Calculated properties

formula & space group & case & functional & remark & result \\
\hline
C2F6Hg2O6S2 & P-1 & 1.5 GPa & HSE06+D3(BJ) & doubtful & me* 5.08 mₑ \\
ZrFe4Pt & F-43m & - & DFT (r2SCAN) & - & atomic volume 13.8 Å³/atom \\
Hf2N2S & Immm & Hf_{i} center & r2SCAN with HSE06 band edges & further charges may be stable & zero-phonon energy for electron capture at a centre of charge +3 1.89 eV; Franck–Condon shift for electron capture at charge +3 0.31 eV; average phonon energy ⟨ħω⟩ for electron trapping at a defect of charge +3 53 meV; S (Huang–Rhys, lower bound) for e⁻ capture at q = +3 5.8; classical nonradiative multiphonon (NMP) barrier for electron capture in charge state +3 2.04 eV; luminescence band maximum for radiative capture of an electron by the defect with charge +3 1.59 eV \\
CoRu & Pmma & - & DFT (r2SCAN) & - & largest atomic magnetic moment 1.68 Bohr magnetons; magnetisation μ0M 0.00 T; magnitude of the spin polarization at the Fermi level 0.00 %; energy gain of the FM state over the most stable alternative spin configuration -28 meV per magnetic atom \\
PdCu2Ag & P4/mmm & lattice parameters set to PdCu2In values & MS2 & - & mean carrier speed at the Fermi energy 7.137 10⁵ m/s \\
HgCu5 & P-62m & - & TM & - & near-Fermi-level density of states (DOS, window half-width ≈ 0.2 eV) 0.288 states/eV per atom \\
half-Heusler lithium zinc nitride & - & +1% strain along [111], no Poisson relaxation & DFT (PBEsol) & - & energy relative to the unstrained structure 0.547 meV atom⁻¹; uniaxial stress (+ tensile, − compressive) 2.184 GPa \\
BaAgInP2 & C2/m & - & r2SCAN+rVV10 & - & In 5p electron count per atom (filled states) 1.9; P 3p electron count per atom (filled states) 4.3; occupied P 3p band centre relative to the VBM -2.75 eV \\